Calculated properties

[PBE+D3(BJ)] GaInSSe (R3m): volume of the unit cell (hexagonal axes) = 300.9 Å³, number of atoms in the cell = 12, volume per atom = 25.07 Å³